r²SCAN predicts that the (121) surface of PdPtS2 (space group P42/m) has a surface IP of 5.6 eV.
HSE gives a (001)-oriented surface of BaSrSiS4 (space group P21/m, #11) (terminated by Ba over S, from the bulk band edges) a surface IP of 4.6 eV.